DFT results

Formula & Space group & System & Theory & Remark & Result & lab value \\
\hline
ScHf2Co3 & P4/mmm & - & r²SCAN with spin–orbit coupling & - & orbital moments (spins along c, Sc) -0.002 μB & - \\
Ga2 In2 Mg7 & C2/m, no. 12 & (100) slab, 3.4 Å slab & DFT (PBEsol) & - & mean distance to the nearest neighbour 2.841 Å; distance between the film's outermost nuclei 2.149 Å; shortest distance between two atoms 2.729 Å & - \\
Mo1 Pt6 Zn1 & P4/mmm, no. 123 & - & DFT (r2SCAN) & - & unscreened plasma energy of free electrons 3.21 eV; least unscreened plasma energy over polarisations 2.82 eV; plasmonic quality −ε1/ε2 at 633 nm 0.02; sunlight absorbed by an opaque piece 33 %; daylight through a 10 nm film 9 %; width of hyperbolic range 0.00 eV & - \\
Ca8In2Sn & C2/m & - & DFT (r2SCAN) & - & resistivity times mean free path along worst axis 68.4 ×10⁻¹⁶ Ω m²; spin polarisation of current 26 % & - \\
YIrO5 & C2/c & - & DFT (r2SCAN) & - & interband ε2 (0.5 eV) 5.1; interband ε2 (0.75 eV) 2.5; interband ε2 (1 eV) 2.8; interband ε2 (1.25 eV) 3.5; interband ε2 (1.5 eV) 5.3; interband ε2 (2 eV) 9.7 & - \\
sulvanite copper niobium selenide & P$\bar{4}$3m, no. 215 & - & r²SCAN+D3 & - & formation energy -0.56 eV per atom & - \\
Cu3PSe3S & Cm & Cu vacancy, site 2a at 0 0 0 & r²SCAN with HSE06 band edges & - & transition level above valence band (0/-1) 0.04 eV; transition level below conduction band (0/-1) 1.09 eV & - \\
C10H10BaO8S2 & C2/c & - & hybrid DFT (HSE06) & - & theoretical least direct gap 3.79 eV; theoretical band gap with spin-orbit coupling 3.79 eV & - \\
Al8 O14 Si1 & Pmc2$_1$, no. 26 & - & r²SCAN shifted to the HSE06 gap & - & refractive index at long wavelengths 1.60; electronic permittivity 2.55; refractive index at 589 nm 1.61; birefringence at long wavelengths 0.006; birefringence at 589 nm 0.005; Abbe number 73 & - \\
Fe2 O5 Sr1 & Amm2, no. 38 & - & r²SCAN+U & - & volume 13.0 Å³ per atom & - \\
Al1 Ga1 Zn6 & P4/mmm, no. 123 & - & DFT (r2SCAN) & elastically unstable & elastic constant (C11) 156 GPa; elastic constant (C12) 52.8 GPa; elastic constant (C13) 47.7 GPa; elastic constant (C33) 155 GPa; elastic constant (C44) -7.4 GPa; elastic constant (C66) -2.0 GPa & - \\
La2 Pd1 Pt2 Sn3 Y1 & Amm2, no. 38 & - & DFT (r2SCAN) & - & states at the Fermi level per eV per atom of its element (Sn 5p) 0.21 & - \\
Fm-3m Rh2P(111) on P63/mmc NiAs(10-11) & - & - & r²SCAN+rVV10 & - & work of separation 2.71 J/m²; shortest distance across 2.20 Å; contact potential 0.02 eV & - \\
zinc blende cadmium selenide & F$\bar{4}$3m, no. 216 & (110) slab & HSE06, as a correction to r²SCAN+rVV10 & - & surface ionisation energy by HSE06 6.23 eV; surface electron affinity by HSE06 at the most stable face 4.65 eV & CdSe (P63mc): surface electron affinity = 4.95 eV (approximate value); CdSe (wurtzite, P63mc): surface ionisation energy = 6.62 eV ((110) face, photothreshold) \\
B2 Ca1 O8 Si2 & Pnma, no. 62 & at 600 kelvin & DFT (r2SCAN) & - & lattice thermal conductivity within one 100 nm grain (a) 3.1 W/(m K); lattice thermal conductivity within one 100 nm grain (b) 3.5 W/(m K); lattice thermal conductivity within one 100 nm grain (c) 3.2 W/(m K) & - \\
Hg1 Ru2 Y3 & P4/mmm, no. 123 & - & DFT (r2SCAN) & - & mean Bader basin volume (Y) 15.3 Å³; mean Bader basin volume (Ru) 26.4 Å³; mean Bader basin volume (Hg) 30.4 Å³ & - \\